PET-MAD-S 1.6 (machine-learned potential) predicts that In4 Lu3 Sc1 in I4/mmm, No. 139 has a formation energy of -0.5 eV per atom. DFT-HSE06 gives Sn in P4₃2₁2, No. 96 an onset of strong absorption (10 per μm) of 1.064 eV, a reflectance at 589 nm of 62.51 %, a refractive index at 589 nm of 5.396, an extinction coefficient at 589 nm of 4.083, a refractive index at 193 nm of 0.661 and an extinction coefficient at 193 nm of 2.262. In experiments on Sn (I41/amd), the refractive index is 1.48 (at 589 nm, reflected light polarization). DFT-r2SCAN predicts that Ca1 O4 Y2 in Fd3̄m, No. 227 has an electrons per atom (filled shells, Y 4d) of 1.2, a band centre from the valence band top (filled shells, Y 4d) of -1.67 eV, an electrons per atom (filled shells, O 2p) of 5.1 and a band centre from the valence band top (filled shells, O 2p) of -1.14 eV. DFT-r2SCAN gives π-GdBO₃ in C2/c, No. 15 a calculated band gap of 4.7 eV. r2SCAN+rVV10 predicts that α-TiNBr in Pmmn has a bulk modulus of 49 GPa. r2SCAN+rVV10 gives the (100) surface of SnGeS3 in P21/c a surface ionization energy of 5.7 eV. DFT-r2SCAN predicts that Ti2AgN in Pmmn has a volume of 13 Å³ per atom. r2SCAN+rVV10 predicts that CsSbSe2 in P21/c has an electron effective mass of 0.45 electron masses.